First-principles data

crystal	symmetry	theory	remark	result
cobalt-iron-boron glass (55 at.% Co, 31 at.% Fe and 14 at.% B)	-	r²SCAN	a learned potential made the glass	vibrational entropy at 300 K 3.18 k_B per atom; zero-point vibrational energy 44.6 meV per atom
Ti3Te	P63/mmc, No. 194	PBEsol+DMFT	-	coefficient of the T-linear term in the electronic heat capacity 15.984 mJ/(mol K²)